Simulation summary

orthorhombic MgZn2S3 (#36) / evGW0 / calculated band gap: 4.60 eV
NaAuS4O14 (P21/c), (10-1) surface, ending in half a plane of O over O, S, 2 O, half a plane of O, S, half a plane of O, O, O, NaAu, O, S, O, O, 2 O, half a plane of O and S / r²SCAN / Δz of surface O (positive away from the slab center): -0.05 Å
triclinic Rb4(O2)3 (rubidium sesquioxide) (#1) / r²SCAN / Rb 4p electron count per atom (filled states): 6.0 / occupied Rb 4p band center relative to the Fermi level: -11.11 eV / O 2p electron count per atom (filled states): 4.4 / occupied O 2p band center relative to the Fermi level: -4.05 eV
tetragonal Mn3O4 (trimanganese tetraoxide) (#88) / r²SCAN+U / main component V_zz of the EFG tensor at O: -4.33 ×10²¹ V/m² / electric field gradient asymmetry η at the oxygen nucleus: 0.25 / magnitude of e²qQ/h at the O site: 2.68 MHz / highest NQR transition frequency for O: 0.795 MHz
cubic Cs2ZrCl6 (111) covered by trigonal BaMg2Sb2 (0001) / r²SCAN+rVV10 / interfacial work of separation: 0.251 J m⁻² / shortest interatomic distance across the interface: 2.76 Å / interface dipole: 0.945 eV
BaAg2SnTeS3 (P1), electrons / r²SCAN with spin–orbit coupling (remark: The undoped crystal's own electrons and holes change the coefficient by 10 μV/K or more up to 10¹⁸ per cm³ at 900 K, and the second set's often at heavier doping and lower temperature too. Those values hang on the gap, and on giving electrons and holes the same relaxation time. r2SCAN usually makes a gap too narrow. HSE06 gives these bands a gap of 1.31 eV) / thermopower S with 1e+18 carriers/cm³ at 300 K: -358 μV K⁻¹ / thermopower S with 1e+19 carriers/cm³ at 300 K: -181 μV K⁻¹ / thermopower S with 1e+20 carriers/cm³ at 300 K: -94 μV K⁻¹ / thermopower S with 1e+21 carriers/cm³ at 300 K: -56 μV K⁻¹
orthorhombic Rb2LiPS4 (#70) / HSE / calculated band gap: 3.98 eV
monoclinic Sn(SeO3)2 (tin(IV) selenite) (#14) / r²SCAN+rVV10 / mass per unit volume: 4.71 g/cm³ / energy above the lowest-energy combination of other phases: -33 meV/atom / atomisation energy per atom: 4.07 eV/atom; vs expt.: density = 4.68 g/cm³ (β, monoclinic, single crystal, calculated from X-ray cell)